formula, symmetry, theory, magnetic moment [μB per formula unit]
C4 Os1 Sc3, #71, DFT-PBE, 0.00
As2 Cs3 Mn1, #72, r2SCAN+rVV10, 4.00
CaCoNb2N4, Cmcm, DFT (r2SCAN), 0.00
Cu1 F48 In8 P7, #1, DFT (r2SCAN), 0.00